Calculated properties

[r2SCAN meta-GGA] ScFe4Zn8 (space group No. 139): magnetic moment per atom = 0.00 Bohr magnetons per atom
[r²SCAN+rVV10] GaSn4Sb5 (space group No. 160): linear pressure coefficient of Eg = -303 meV/GPa, computed hydrostatic deformation potential of the gap (dE_g/dlnV) = 5.32 eV, computed derivative of the smallest direct gap with respect to ln V = 1.16 eV, B = 17.6 GPa
[HSE06 hybrid DFT] Lu0.1Bi0.9VO4 (space group No. 88), randomly mixed alloy: computed electronic band gap Eg with SOC included = 3.19 eV, computed direct band gap = 3.44 eV, computed band-gap bowing = 1.42 eV, optical bowing coefficient including spin–orbit interaction = 1.55 eV
[r2SCAN meta-GGA] LaAlV2O8 (space group P-3m1): computed VBM–CBM gap = 3.61 eV
[optB88-vdW] TiClI3 (space group No. 186), at 1.5 GPa: V/N = 36.0 Å^3/atom
[r2SCAN meta-GGA] Ni3RhAl4 (space group P4/mmm): reflectance (λ = 450 nm) = 41 %, reflectance (λ = 550 nm) = 38 %, reflectance (λ = 633 nm) = 44 %, reflectance (λ = 650 nm) = 48 %
[r2SCAN meta-GGA] CaBe2P2 (space group P-3m1): static relative permittivity = 14.2
[r2SCAN meta-GGA] TaNbS (space group No. 129): imaginary part of the dielectric constant due to interband transitions at 3 eV = 13, imaginary part of the dielectric constant due to interband transitions at 5 eV = 10
[HSE06 hybrid DFT] Na4CrSbO6 (space group No. 5): max. abs. magnetic moment per Cr atom (within atomic spheres) = 2.51 Bohr magnetons
[r2SCAN meta-GGA] Sc2VO4(AsO4) (space group No. 119): electron density-of-states effective mass = 1.9 m_e, conduction-band effective DOS at 300 K = 6.6e+19 cm⁻³, energy distance from the lowest conduction band to the next = 0.29 eV, hole mass = 3.6 m_e, mdh* = 4.4 m_e, effective valence band density of states (300 K) = 2.3e+20 cm⁻³
[r²SCAN+rVV10] InCrS3 (space group P21/m): average Bader volume of In = 16.2 Å^3, average Bader volume of Cr = 9.8 Å^3, average Bader volume of S = 24.8 Å^3
[Boltzmann equation in r²SCAN+rVV10] BiCu3Se4 (space group No. 121) (remark: without scattering by electrons; metallic, and in good metals electrons carry most of the heat; the lattice part leaves out scattering by electrons, so may be too high): κe at 300 K (Wiedemann–Franz, r2SCAN) = 11.00 W/m-K, κL,max/κL,min (r2SCAN+vdW, 300 K) = 1.43, lowest directional κL at 300 K (r2SCAN+vdW) = 1.69 W/m-K, r2SCAN BTE lattice thermal conductivity at 300 K, averaged over x, y and z = 2.18 W/m-K
[r2SCAN meta-GGA] Ba2Au7As (space group No. 115): occupation n_5p per Ba atom = 6.0, band center ε_5p − EF of occupied Ba states = -13.69 eV, occupation n_5d per Au atom = 9.8, band center ε_5d − EF of occupied Au states = -4.20 eV, occupation n_4s per As atom = 1.9, band center ε_4s − EF of occupied As states = -11.05 eV
[r2SCAN meta-GGA] Zr2NbIr9 (space group No. 123): mean atoms-in-molecules (AIM) charge on Zr = 1.86 e, mean atoms-in-molecules (AIM) charge on Nb = 1.67 e, mean atoms-in-molecules (AIM) charge on Ir = -0.60 e
[r2SCAN meta-GGA] B20 MnSi: average self-force constant of Mn = 208 N/m, average self-force constant of Si = 166 N/m
[r2SCAN meta-GGA] MnNiRhSn (space group No. 216): largest atomic magnetic moment = 3.96 Bohr magnetons, magnetisation μ0M = 0.99 T, Fermi-level spin polarization magnitude = 55 %, FM stabilisation energy against the most favourable competing order = 38 meV per magnetic atom [measured: MnNiRhSn (L2_1 Heusler, Fm-3m): saturation moment per atom = 1.01 μB]
[r²SCAN+rVV10 shifted to the HSE06 gap] C8F8 (space group No. 88): refractive index in the long-wavelength limit = 1.62, high-frequency dielectric constant = 2.63, 589 nm refractive index = 1.65, long-wavelength birefringence = 0.163, birefringence value (Δn) at λ = 589 nm = 0.182, Abbe number = 28
[r²SCAN with spin–orbit coupling] MnFePtGa (space group Imm2): m_orb(Pt) for M ∥ a = 0.016 Bohr magnetons, Pt orbital magnetic moment (spin quantization axis along b) = 0.013 Bohr magnetons
[r²SCAN+rVV10] GdInCl6 (space group No. 5): shortest In–Cl bond length = 2.52 Å, shortest Gd–Cl bond length = 2.68 Å
[r²SCAN with HSE06 band edges] crystalline W3VC4/a-ZrO2 (remark: a learned potential made the glass; doubtful): p-type Schottky barrier height = 3.848 eV
[DFT (PBEsol)] Sr2CdPSb (space group No. 36): bulk elastic modulus = 42 GPa
[r²SCAN and HSE06] CaRu2O6 (space group Pnma): wavenumber of the most intense infrared band = 162 cm⁻¹, IIR of the strongest band = 3703 km/mol, total IR intensity = 21693 km/mol, frequency of the highest polar LO mode = 807 cm⁻¹
[r2SCAN meta-GGA] SrBiO2(NO3) (space group No. 8): V/N = 15.0 Å^3/atom
[r2SCAN meta-GGA] Ba2Zn3 (space group No. 63): occupation n_5p per Ba atom = 6.0, band center ε_5p − EF of occupied Ba states = -14.20 eV, occupation n_3d per Zn atom = 10, band center ε_3d − EF of occupied Zn states = -7.38 eV
[r2SCAN meta-GGA] NaCl-type ErP: D(EF) = 0.079 per eV per atom
[r2SCAN meta-GGA] GaZrTe (space group No. 129): formation enthalpy = -0.77 eV per atom
[r²SCAN+rVV10 with HSE06 band edges] hexagonal CuAlO2(10-10) with a Cu(100) overlayer (remark: this method failed a lab check: a barrier's change between two metals on one substrate): n-type Schottky barrier height = 1.26 eV, p-type Schottky barrier height = 2.24 eV
[r2SCAN meta-GGA] MgTi2Ni3 (space group No. 123): resistivity × MFP, worst axis = 11.6 ×10⁻¹⁶ Ω m²
[r2SCAN meta-GGA] LaCu4Zn (space group No. 216): V/N = 15.6 Å^3/atom
[HSE06 hybrid DFT] Li3Ti4NbO12 (space group No. 146): computed direct band gap = 4.49 eV, computed electronic band gap Eg with SOC included = 4.39 eV
[r2SCAN meta-GGA] Mo5As4 (space group No. 87): resistivity × MFP, worst axis = 38.7 ×10⁻¹⁶ Ω m²
[r²SCAN+U] Ca5Pb9MnSi9O33 (space group No. 174): shortest Si–O bond length = 1.59 Å, shortest Pb–O bond length = 2.19 Å, shortest Mn–O bond length = 2.23 Å, shortest Ca–O bond length = 2.33 Å